First-principles data

Crystal	Symmetry	Theory	E_above_hull [meV/atom]	Crystal binding energy relative to isolated atoms [eV/atom]	Density of states at the Fermi level [per eV per atom]	Sommerfeld parameter γ from the bare DOS at E_F [mJ/(mol K²)]	Calculated density [g/cm³]
monoclinic Cu7AlSe8	C2, no. 5	DFT-r2SCAN	7	3.53	0.69	25.9	5.58
Sr3CuGa2	Pnma	DFT-r2SCAN	71	2.79	0.74	10.44	4.23